Computed values

- orthorhombic BNPa [Cmcm]: DFT (r2SCAN) shear modulus G 153.1 GPa, modulus of elasticity in tension 378 GPa
- tetragonal intermetallic Fe2CoRh [P4/mmm]: DFT (r2SCAN) CIELAB lightness L* 78, a* (CIELAB colour) -1, b* value -3, colour coordinate C* (CIELAB) 3
- orthorhombic intermetallic CaPtAl [Pnma]: DFT (r2SCAN) magnitude of CQ(Al) 3.73 MHz, highest ν_NQR(Al) 1.11 MHz
- LaBiO4 [C2/c], +1% uniaxial strain along [010], other dimensions held: DFT-PBEsol theoretical min. direct gap 0.941 eV
- orthorhombic O7P2Zr [Pnnm], tantalum-on-zirconium substitution: r²SCAN with HSE06 band edges (remark: further charges may be stable; The perfect crystal gains by a distortion that a defect or a carrier set off in another calculation, so it is probably unstable at 0 K, and these numbers are for the undistorted form) E_ZPL (hole capture, initial charge 0) 4.76 eV, relaxation energy for hole capture in charge state 0 1.12 eV, average phonon energy ⟨ħω⟩ for hole trapping at a defect of charge 0 123 meV, S (Huang–Rhys, lower bound) for h⁺ capture at q = 0 9.1, classical activation energy for non-radiative capture of a hole by the defect with charge 0 2.97 eV, free-to-bound emission peak (radiative hole capture, initial q = 0) 3.64 eV
- cubic intermetallic ScZrFe4 [F-43m]: DFT (r2SCAN) Sc 3d electron count per atom (filled states) 1.9, occupied Sc 3d band centre relative to EF -1.82 eV, Zr 4d electron count per atom (filled states) 3.2, occupied Zr 4d band centre relative to EF -2.16 eV, Fe 3d electron count per atom (filled states) 6.8, occupied Fe 3d band centre relative to EF -2.39 eV
- rhombohedral AsCaLaTe [R3m]: r²SCAN+rVV10 rms displacement of Ca along c at 298 K 0.096 Å, rms displacement of Ca perpendicular to c at 298 K 0.103 Å, rms displacement of La along c at 298 K 0.092 Å, rms displacement of La perpendicular to c at 298 K 0.085 Å, rms displacement of As along c at 298 K 0.094 Å, rms displacement of As perpendicular to c at 298 K 0.087 Å
- rhombohedral Al4As4CdS [R3m]: DFT (r2SCAN) (remark: signs depend on the cell's orientation) piezoelectric strain constant d15 1.0 pC/N, piezoelectric strain constant d22 0.0 pC/N, piezoelectric strain constant d31 0.0 pC/N, piezoelectric strain constant d33 -0.8 pC/N
- ScGaAl2N4 [Pm], at 8 GPa: DFT (r2SCAN) distance from Ga to its farthest first-shell neighbor 1.969 Å, ΔV/V0 -3.954 %
- rhombohedral intermetallic Sc4Pd3Pt [R-3m]: DFT (r2SCAN) Sc 3d partial density of states at the Fermi level per eV per Sc atom 0.64, Pd 4d partial density of states at the Fermi level per eV per Pd atom 0.21, Pt 5d partial density of states at the Fermi level per eV per Pt atom 0.20
- orthorhombic Ca3AgAu6Ge4 (calcium silver gold germanide) [Imm2]: DFT (r2SCAN) CIELAB lightness L* 78, a* (CIELAB colour) 1, b* value 0.00, colour coordinate C* (CIELAB) 1
- cubic intermetallic LuScRu2(110) [Fm-3m]: DFT-PBEsol work function Φ 4.07 eV
- cubic La3YO (lanthanum yttrium oxide) [Pm-3m], at p = 1.5 GPa: hybrid DFT (HSE06) lowest Γ-point phonon frequency excluding acoustic modes (imaginary reported as negative) 94.32 cm⁻¹
- tetragonal ScCu6Si2 (scandium copper silicide) [P4/mmm]: DFT (r2SCAN) ħω_p 5.65 eV, vF,rms 6.93 ×10⁵ m/s, bulk resistivity × electron mean free path 11.2 ×10⁻¹⁶ Ω m², lowest Drude plasma frequency 5.49 eV, largest intraband plasma frequency 5.96 eV, ρ0λ along the best axis 10.4 ×10⁻¹⁶ Ω m²
- rhombohedral CeAlH6 (cerium aluminum hydride) [R-3m]: DFT (r2SCAN) density 3.84 g/cm³
- trigonal Ge3Se2Te [P3m1], fluorine-on-selenium substitution, on the 1c lattice site with fractional coordinates 2/3, 1/3, 0.12: r²SCAN+rVV10 with HSE06 band edges (remark: further charges may be stable) E_ZPL (hole capture, initial charge -1) 0.45 eV, relaxation energy for hole capture in charge state -1 0.26 eV, average phonon energy ⟨ħω⟩ for hole trapping at a defect of charge -1 13 meV, S (Huang–Rhys, lower bound) for h⁺ capture at q = -1 19.6, classical activation energy for non-radiative capture of a hole by the defect with charge -1 0.03 eV
- PtSi2 [Fm-3m]: DFT (r2SCAN) dNN(Pt–Si) 2.50 Å
- phosphorene/MgPSe3 bilayer: r²SCAN+rVV10 with HSE06 band edges conduction-band edge of phosphorene above that of MgPSe3 -0.274 eV
- hexagonal La3FeGaS7 (lanthanum iron gallium sulfide) [P6_3]: DFT (r2SCAN) average self-force constant of La 110 N/m, average self-force constant of Fe 64 N/m, average self-force constant of Ga 191 N/m, average self-force constant of S 108 N/m
- orthorhombic intermetallic Ca2CoNi2 [Immm]: DFT (r2SCAN) dNN(Co–Ni) 2.39 Å, dNN(Ca–Ni) 2.96 Å
- monoclinic Tl2Pt5S6 (thallium platinum sulfide) [P2_1/c]: r²SCAN shifted to the HSE06 gap theoretical blueshift of the absorption onset from the bandgap 0.28 eV, photon energy hν at the 10 per micron onset of direct absorption 2.16 eV, α_direct at λ = 589 nm 8.2 per μm, ideal PCE at 0.5 μm absorber thickness (direct transitions only) 19.9 %
- monoclinic intermetallic Y4Co4Ga [C2/m]: DFT (r2SCAN) elastic Debye temperature θD 261.6 K
- cubic Ba2ZrVS6 (barium zirconium vanadium sulfide) [Fm-3m]: DFT (r2SCAN) CIELAB lightness L* 62, a* (CIELAB colour) -1, b* value -3, colour coordinate C* (CIELAB) 3
- cubic Y3Cu3Sb4 (yttrium copper antimonide) [I-43d], antimony vacancy, growth conditions giving the lowest defect formation energy: r²SCAN with HSE06 band edges defect formation energy at mid-gap 2.62 eV